Calculated properties

## tetragonal LiLaMg$_{2}$ (P4$_{2}$/mmc, #131)
linear response in r²SCAN results
electron-phonon coupling constant λ (r2SCAN): 0.22